Calculated properties

Q: What does r²SCAN+D4 give for TlCl in Pm-3m?
A: The volume of the unit cell (Z = 1) is 56.20 Å³.

Task: estimate the r2SCAN result for Cu2IBr in C2/m.
Answer: volume of the unit cell 459.2 Å³, number of formula units Z 4 and volume per atom 28.70 Å³

Task: estimate the PBEsol result for hexagonal Cu<sub>5</sub>Ca in P6/mmm.
Answer: volume of the unit cell 87.31 Å³ and number of atoms in the cell 6

Task: estimate the r2SCAN result for rhombohedral ReTaO<sub>6</sub> in R3.
Answer: volume of the unit cell (hexagonal axes) 324.2 Å³ and number of atoms in the cell 24

Q: What does r²SCAN+rVV10 give for monoclinic HfEr<sub>2</sub>Rb<sub>2</sub>Te<sub>6</sub> in C2/m?
A: The volume of the unit cell is 821.7 Å³, the number of formula units Z is 2 and the volume per atom is 37.35 Å³.

Task: estimate the HSE06 result for tetragonal SnMgN<sub>2</sub> in I-42d.
Answer: volume of the unit cell 221.6 Å³, number of atoms in the cell 16 and volume per atom 13.85 Å³

Task: estimate the TM result for perovskite FeSrO<sub>3</sub>.
Answer: volume of the unit cell 55.77 Å³ and number of atoms in the cell 5

Q: What does SevenNet-0 (machine-learned potential) give for tetragonal Pd<sub>2</sub>PtSc in P4/mmm?
A: The volume of the unit cell (4 atoms) is 64.56 Å³.

Task: estimate the PBEsol result for tetragonal Ti<sub>2</sub>ZrLuP<sub>2</sub> in I4mm.
Answer: volume of the unit cell (Z = 2) 198.5 Å³

Q: What does r2SCAN give for Ti3GaC in Pm-3m?
A: The volume of the unit cell is 71.25 Å³ and the number of formula units Z is 1.

Q: What does r2SCAN give for orthorhombic CoSc<sub>3</sub>Sb<sub>2</sub> in Pnma?
A: The volume of the unit cell is 510.7 Å³ and the number of formula units Z is 4.

Task: estimate the r²SCAN+U+rVV10 result for monoclinic TiMnCsBr<sub>6</sub> in C2.
Answer: volume of the unit cell 651.1 Å³ and number of atoms in the cell 18

Q: What does HSE06 give for orthorhombic Mo<sub>3</sub>Ta in Cmcm?
A: The volume of the unit cell (16 atoms) is 255.2 Å³.

Q: What does r²SCAN+rVV10 give for cubic Cu<sub>12</sub>Ba<sub>4</sub>Rb<sub>6</sub>Se<sub>13</sub> in Im-3?
A: The volume of the unit cell (70 atoms) is 1755 Å³.

Q: What does PBE give for Zr2Ti2VN5 in R-3m?
A: The volume of the unit cell (hexagonal axes) is 315.1 Å³, the number of atoms in the cell is 30 and the volume per atom is 10.50 Å³.

Q: What does r²SCAN+D3(BJ) give for monoclinic C<sub>5</sub>H<sub>4</sub>N<sub>2</sub>S<sub>2</sub> in P2<sub>1</sub>/m?
A: The volume of the unit cell is 307.7 Å³ and the number of atoms in the cell is 26.

Task: estimate the PET-MAD-S 1.6 (machine-learned potential) result for hexagonal ZnAuNb<sub>4</sub>C<sub>2</sub> in P-6m2.
Answer: volume of the unit cell (8 atoms) 116.9 Å³

Task: estimate the PBEsol result for TaVNbWO8 in Imm2.
Answer: volume of the unit cell (24 atoms) 262.3 Å³ and volume per atom 10.93 Å³

Q: What does rigid-ion Morse (force field) give for Sn₂CaBaO₆ in P4/mmm, #123?
A: The volume of the unit cell is 134.8 Å³ and the number of formula units Z is 1.

Q: What does SevenNet-0 (machine-learned potential) give for SrCaPt2O6 in C2/m?
A: The volume of the unit cell is 493.1 Å³, the number of atoms in the cell is 40 and the volume per atom is 12.33 Å³.

Q: What does PBE give for CoPr₄Mg in F4̄3m, #216?
A: The volume of the unit cell (Z = 16) is 2798 Å³.

Task: estimate the r²SCAN+rVV10 result for monoclinic SrGe<sub>2</sub>BrCl<sub>5</sub> in Cm.
Answer: volume of the unit cell 492.5 Å³, number of formula units Z 2 and volume per atom 27.36 Å³

Q: What does PET-MAD-S 1.6 (machine-learned potential) give for cubic Zn<sub>3</sub>MgTe<sub>4</sub> in P-43m?
A: The volume of the unit cell is 237.9 Å³ and the number of formula units Z is 1.

Q: What does SCAN give for zircon-type LuPO<sub>4</sub>?
A: The volume of the unit cell is 273.4 Å³ and the number of formula units Z is 4.

Q: What does r²SCAN+U give for orthorhombic U<sub>3</sub>O<sub>8</sub> in Cmmm?
A: The volume of the unit cell (22 atoms) is 337.9 Å³.

Q: What does PBEsol give for tetragonal V<sub>3</sub>Se in I-42m?
A: The volume of the unit cell is 427.0 Å³ and the number of formula units Z is 8.

Q: What does PBE give for orthorhombic Cd<sub>3</sub>Cs<sub>2</sub>Te<sub>4</sub> in Ibam?
A: The volume of the unit cell (Z = 4) is 1463 Å³.

Q: What does r²SCAN+D3(BJ) give for zinc-blende InAs in F-43m?
A: The volume of the unit cell (Z = 4) is 224.7 Å³.

Task: estimate the MS1 result for Rb3ClBr2 in Immm.
Answer: volume of the unit cell 493.8 Å³ and number of atoms in the cell 12

Task: estimate the r2SCAN result for tetragonal InHgBSe<sub>4</sub> in I-4.
Answer: volume of the unit cell (14 atoms) 362.0 Å³

Task: estimate the r²SCAN+rVV10 result for 6R-PbI<sub>2</sub>.
Answer: volume of the unit cell (hexagonal axes, Z = 3) 383.3 Å³

Q: What does LDA give for cubic Mn<sub>2</sub>MoSi in Fm-3m?
A: The volume of the unit cell is 184.9 Å³ and the number of atoms in the cell is 16.